Calculated properties

formula, space group, case, functional, remark, result
Y3Ag3Ga8, Immm, -, DFT (r2SCAN), -, elastic modulus c11 148 GPa; elastic modulus c12 73.8 GPa; elastic modulus c13 58.3 GPa; elastic modulus c22 142 GPa; elastic modulus c23 52.8 GPa; elastic modulus c33 139 GPa
Ca2Pd12Si7, P-3, -, DFT (r2SCAN), -, mean atoms-in-molecules (AIM) basin volume for Ca 12.8 Å3; mean atoms-in-molecules (AIM) basin volume for Pd 17.6 Å3; mean atoms-in-molecules (AIM) basin volume for Si 13.0 Å3
Ta5Cr, P-3m1, -, DFT (PBEsol), without LO-TO splitting, highest phonon wavenumber at q = 0 (without LO–TO splitting) 211 cm⁻¹
C2H6NiO6, P21/c, -, r²SCAN+U+rVV10, -, number of 3d electrons per nickel atom in filled states 8.2; VBM-referenced center of mass of the occupied Ni 3d partial DOS -1.94 eV; number of 1s electrons per hydrogen atom in filled states 0.5; VBM-referenced center of mass of the occupied H 1s partial DOS -6.36 eV; number of 2p electrons per carbon atom in filled states 2.0; VBM-referenced center of mass of the occupied C 2p partial DOS -6.10 eV
Ta2CAs, P63/mmc, -, DFT (r2SCAN), -, As-site V_zz -1.74 ×10²¹ V/m²; EFG asymmetry parameter η at the As site 0.00; magnitude of the As quadrupole coupling constant 13.1 MHz; highest-frequency As NQR line 6.55 MHz
MnPt2Sb, I4/mmm, at the lattice parameters of MnRh2Sb, hybrid DFT (HSE06), -, calculated bandgap energy 0.0 eV